Computed values

Q: What does r2SCAN with HSE06 band edges give for the Ti vacancy in Pb₅Zr₄TiO₁₅ [Cm] (remark: further charges may be stable)?
A: The no. of unpaired e⁻ (charge +1) is 1, the no. of unpaired e⁻ (charge 0) is 2 and the no. of unpaired e⁻ (charge -4) is 0.00.